We ran r²SCAN on ordered Sc0.25Ga0.25Al0.5N in #65 (+1.2% uniaxial strain along [100]) and found that its longest Ga–X distance (X = first-shell neighbor) is 2.097 Å and its avg. transverse strain εT is -0.249 %.